DFT results

MnFe2Si (No. 123) | r2SCAN | magnetic moment: 7.15 μB per formula unit
Ag2InAlSe4 (I-4) | r2SCAN | magnetic moment: 0.00 μB per formula unit
FeNi9Li2 (No. 123) | r2SCAN (remark: another spin order may be lower) | magnetic moment: 8.33 μB per formula unit
Rh6Al7 (No. 166) | r2SCAN | magnetic moment: 0.00 μB per formula unit